DFT results

r²SCAN gives chalcopyrite MgGeP₂ a maximum longitudinal piezoelectric coefficient e33* of 0.16 C/m², a maximum d33 over all directions of 1.7 pC/N, a maximum shear piezoelectric coefficient d of 4.6 pC/N, an absolute value of the hydrostatic piezoelectric charge coefficient of 0.0 pC/N, a longitudinal piezoelectric g constant maximised over direction of 18.0 mV m/N and a (k_t²)_max of 0.2 %.
GGA-PBEsol gives Ba6GeO8 (Fm-3m) (remark: doubtful: two programs disagree under PBEsol) an enthalpy of formation of -2.37 eV/atom.
HSE predicts that CrRbCs₂Cl₆ (Fm3̄m, cubic) has a computed Eg^dir of 4.42 eV.
r2SCAN+D3(BJ)-ATM gives AlHg₂KS₄ (I222, orthorhombic) a hole effective mass (harmonic mean over directions) of 1.469 m0.
r²SCAN gives YPt7Ge2 (I4/mmm) an ωp of 4.26 eV, a Fermi velocity vF (rms) of 6.59 ×10⁵ m/s, a resistivity–mean free path product (ρλ) of 19.4 ×10⁻¹⁶ Ω m², a minimum plasma frequency of 3.75 eV, a maximum Drude plasma frequency of 4.49 eV and a product of resistivity and electron mean free path along the most favourable axis of 17.5 ×10⁻¹⁶ Ω m².
r²SCAN predicts that RuZr₂SrSb (P4/nmm, tetragonal) has a mass density of 6.54 g cm⁻³, a signed distance to the hull of all other phases (positive above) of 89 meV per atom, a cohesive energy of 5.18 eV/atom and a DOS at EF of 0.41 per eV per atom.
GGA-PBEsol gives SnZr₃H (Pm3̄m, cubic) an atomic volume of 17.4 Å³ per atom.
r²SCAN predicts that TiRhMnSe₄ (Cm, monoclinic) (remark: metallic, and in good metals electrons carry most of the heat) has a K/μ of 2.09, a speed of longitudinal sound waves of 4.22 km/s, a shear-wave speed cs of 2.28 km/s, a mean sound velocity vm of 2.54 km/s, a Debye characteristic temperature of 280 K and a theoretical minimum κL of 0.67 W/m-K.